First-principles data

NiInNbSe₃ (space group #11)
functional: r2SCAN meta-GGA
cell volume per atom: 22.8 Å3/atom

In₂Te₃ (110) (space group #9), top layer In, then Te and, on the other side, top layer Te, then Te, In and In
functional: r2SCAN+rVV10
surface energy averaged over both terminations: 0.48 J m⁻²
average tensile surface stress (τ11 + τ22)/2: 0.0 N/m